Calculated properties

| crystal | space group | case | theory | remark | result |
|---|---|---|---|---|---|
| Zr3NbAl2C2 | P3m1 | - | r2SCAN | - | shear modulus 102 GPa; Young's modulus 246 GPa; Poisson ratio 0.21; density 5.57 g/cm³; hydrostatic bulk modulus 142 GPa; universal anisotropy index 0.07 |
| Al₂O₃/RuSc interface | - | - | r2SCAN with HSE06 band edges | a learned potential made the glass; doubtful | hole barrier 4.76 eV |
| AuCuAl2Se4 | I-4 | - | HSE06 | - | volume 23.1 Å³ per atom |
| In2S2Se | R-3m | on the lattice of Sb2S2Se | r2SCAN+D3(BJ) | - | elastic constant C33 10.28 GPa; elastic constant C44 6.01 GPa; Poisson's ratio (Hill average) 0.211 |
| (103) HgCuAgGeS₄ surface | No. 82 | S-terminated, with Ge beneath, from the bulk band edges | r2SCAN | - | surface electron affinity 5.18 eV |
| SrBiCuOSe2 | P21/m | - | r2SCAN with spin–orbit coupling | The undoped crystal's own electrons and holes change the coefficient by 10 μV/K or more up to 10¹⁸ per cm³ at 600 K and up to 10¹⁹ at 900 K, and the second set's often at heavier doping and lower temperature too. Those values, of which some even have their sign reversed, hang on the gap, and on giving electrons and holes the same relaxation time. r2SCAN usually makes a gap too narrow. HSE06 gives these bands a gap of 1.40 eV | undoped conductivity over relaxation time (best conducting, 600 K) 0.010 ×10¹⁸ per Ω m s; undoped conductivity over relaxation time (best conducting, 900 K) 0.23 ×10¹⁸ per Ω m s; undoped conductivity over relaxation time (second, 600 K) 0.0018 ×10¹⁸ per Ω m s; undoped conductivity over relaxation time (second, 900 K) 0.039 ×10¹⁸ per Ω m s; undoped conductivity over relaxation time (third, 600 K) 8.9e-05 ×10¹⁸ per Ω m s; undoped conductivity over relaxation time (third, 900 K) 0.0024 ×10¹⁸ per Ω m s |
| CdAg₂SiTe₃S | No. 8 | - | r2SCAN+rVV10 | - | nearest neighbours (Si–S) 2.14 Å; nearest neighbours (Ag–S) 2.51 Å; nearest neighbours (Si–Te) 2.52 Å; nearest neighbours (Cd–S) 2.66 Å |
| ordered Rb₀.₄Na₀.₆Br | No. 12 | - | r2SCAN+rVV10 | - | electron density of states mass 0.36 m_e; effective density of conduction states at 300 K 5.5e+18 per cm³; distance to the next conduction band 1.72 eV; hole mass 2.5 m_e; hole density of states mass 3.3 m_e; effective density of valence states at 300 K 1.5e+20 per cm³ |
| Sc5Ag4Al | P4/mmm | - | r2SCAN | - | nearest neighbours (Sc–Ag) 2.92 Å; nearest neighbours (Sc–Al) 2.95 Å |
| IrLa₈Se₄S₃ | No. 166 | - | r2SCAN+rVV10 | - | interband ε2 (0.5 eV) 57; interband ε2 (0.75 eV) 39; interband ε2 (1 eV) 25; interband ε2 (1.25 eV) 10; interband ε2 (1.5 eV) 5.6; interband ε2 (2 eV) 3.9 |
| Sn₂Cr₃V₃ | No. 155 | - | r2SCAN with spin–orbit coupling | - | orbital moments (spins along [110], V) -0.023 μB |
| Sn₄SSe₂Te | No. 65 | - | SevenNet-0 (machine-learned potential) | without LO-TO splitting | highest zone-center phonon frequency 154 cm⁻¹ |